With DFT (r2SCAN), we obtain for PtSiS (space group Pca21) an electron Frohlich coupling of 0.163, an electron polaron binding of 7.4 meV, an electron polaron mass of 0.29 m_e, a hole Frohlich coupling of 0.209, a hole polaron binding of 9.5 meV and a hole polaron mass of 0.43 m_e.
With DFT (r2SCAN), we obtain for wolframite-type magnesium wolframate an electron Frohlich coupling of 3.70, an electron polaron binding of 308 meV, an electron polaron mass of 6.3 m_e and a mean longitudinal polar phonon of 79 meV.
Calculations on cubic Zn2Ti3O8 with DFT (r2SCAN) yield an electron Frohlich coupling of 2.10, an electron polaron binding of 165 meV, an electron polaron mass of 1.4 m_e, a hole Frohlich coupling of 4.60 and a hole polaron binding of 376 meV.
Calculations on Ba2PtF6 (barium platinum fluoride) (space group Cmce) with DFT (r2SCAN) yield an electron Frohlich coupling of 20.7 and a mean longitudinal polar phonon of 33 meV.
With DFT (r2SCAN), we obtain for Ba4CaF10 (barium calcium fluoride) (space group I4/m) an electron Frohlich coupling of 4.10, an electron polaron binding of 193 meV, an electron polaron mass of 1.4 m_e and a mean longitudinal polar phonon of 44 meV.
Calculations on AlSiTe (space group R-3m) with r2SCAN+rVV10 and r2SCAN yield an electron Frohlich coupling of 0.246, an electron polaron binding of 9.2 meV, an electron polaron mass of 0.74 m_e, a hole Frohlich coupling of 0.205, a hole polaron binding of 7.6 meV and a hole polaron mass of 0.38 m_e.
Calculations on digallium trisulfide (Ga2S3) (space group Imm2) with DFT (r2SCAN) yield an electron Frohlich coupling of 0.722, an electron polaron binding of 26 meV, an electron polaron mass of 0.30 m_e, a hole Frohlich coupling of 1.60, a hole polaron binding of 61 meV and a hole polaron mass of 1.7 m_e.
With DFT (r2SCAN), we obtain for monoclinic silicon diphosphate (space group P21/c) an electron Frohlich coupling of 1.82, an electron polaron binding of 202 meV, an electron polaron mass of 0.74 m_e, a hole Frohlich coupling of 6.48 and a mean longitudinal polar phonon of 108 meV.